Calculated properties

Zr6NS (R32)
functional: r²SCAN
mean Bader charge (Zr): 0.67 e
mean Bader charge (N): -2.02 e
mean Bader charge (S): -2.01 e

Mg-Pd-Au compound MgPd14Au (Amm2)
functional: r²SCAN
resistivity times mean free path along worst axis: 14.1 ×10⁻¹⁶ Ω m²
spin polarisation of current: 13 %

Mg-Sc-Ta compound Mg3Sc4Ta (P4/mmm)
functional: PET-OMat-S (machine-learned potential)
formation energy: 0.02 eV/atom

zirconium titanium selenide Zr2TiSe6 (C2/m), mobile electrons
functional: HSE06+SOC
Seebeck coefficient at 600 K (doping 1e+18 per cm³): -173 μV/K
Seebeck coefficient at 600 K (doping 1e+19 per cm³): -459 μV/K
Seebeck coefficient at 600 K (doping 1e+20 per cm³): -282 μV/K
Seebeck coefficient at 600 K (doping 1e+21 per cm³): -116 μV/K